{"compound": "tetragonal Rb3BaBi4O12", "space_group": "P4/mmm", "method": "r2SCAN+rVV10", "net moment [μB per formula unit]": 0.00}
{"compound": "monoclinic Nb2O5", "space_group": "C2", "method": "HSE06", "net moment [μB per formula unit]": 0.00}
{"compound": "monoclinic HfZrTi4Mo2C6", "space_group": "Pm", "method": "HSE06", "remark": "another spin order may be lower", "net moment [μB per formula unit]": 3.56}
{"compound": "monoclinic TlBiTe2", "space_group": "C2/m", "method": "r2SCAN+rVV10", "net moment [μB per formula unit]": 0.00}
{"compound": "Li5Mg4SiAs3", "space_group": "P-43m", "method": "r2SCAN", "net moment [μB per formula unit]": 0.00}
{"compound": "cubic ScNi4Ag", "space_group": "F-43m", "method": "r2SCAN", "net moment [μB per formula unit]": 1.28}
{"compound": "triclinic Cr4O7", "space_group": "P-1", "method": "r2SCAN+U", "net moment [μB per formula unit]": 10.00}
{"compound": "CsCl-type HfOs", "method": "r2SCAN", "net moment [μB per formula unit]": 0.00}
{"compound": "tetragonal Ti4CuAu3", "space_group": "P4mm", "method": "r2SCAN", "net moment [μB per formula unit]": 0.00}
{"compound": "L10 PtMn", "method": "PBE", "remark": "not the ground state", "net moment [μB per formula unit]": 4.42}
{"compound": "hexagonal Y3MnAl3Si2", "space_group": "P-62m", "method": "LDA", "remark": "other calculations of this phase find no net moment", "net moment [μB per formula unit]": 1.83}
{"compound": "monoclinic FrTaCl6", "space_group": "C2/c", "method": "rev-vdW-DF2", "net moment [μB per formula unit]": 0.00}
{"compound": "orthorhombic Bi2O2S", "space_group": "Pnnm", "method": "HSE06", "net moment [μB per formula unit]": 0.00}
{"compound": "cubic NbRuCoAl", "space_group": "F-43m", "method": "optB88-vdW", "remark": "other calculations of this phase find no net moment", "net moment [μB per formula unit]": 0.93}
{"compound": "orthorhombic Y3ZnC", "space_group": "Pnma", "method": "r2SCAN", "net moment [μB per formula unit]": 0.00}
{"compound": "tetragonal MgMoO", "space_group": "P4/nmm", "method": "r2SCAN", "remark": "the magnetic order is undecided", "net moment [μB per formula unit]": 0.05}
{"compound": "trigonal BaIrSiO6", "space_group": "P312", "method": "r2SCAN", "remark": "another spin order may be lower", "net moment [μB per formula unit]": 2.92}
{"compound": "monoclinic Ho2Ir2Si", "space_group": "C2/c", "method": "r2SCAN", "remark": "4f moments left out", "net moment [μB per formula unit]": 0.00}
{"compound": "trigonal KLi2YBi2", "space_group": "P-3m1", "method": "r2SCAN", "net moment [μB per formula unit]": 0.00}
{"compound": "HgMn4Te4", "space_group": "I4/mmm", "method": "r2SCAN+rVV10", "net moment [μB per formula unit]": 0.00}
{"compound": "cubic Mo6RuCo", "space_group": "Pm-3", "method": "PBEsol", "remark": "another spin order may be lower", "net moment [μB per formula unit]": 1.13}
{"compound": "rhombohedral NiPSe3", "space_group": "R-3", "method": "r2SCAN+rVV10", "net moment [μB per formula unit]": 0.00}
{"compound": "half-Heusler MgPdSb", "space_group": "F-43m", "method": "r2SCAN", "net moment [μB per formula unit]": 0.00}
{"compound": "Ca6SiO8", "space_group": "Fm-3m", "method": "HSE06", "net moment [μB per formula unit]": 0.00}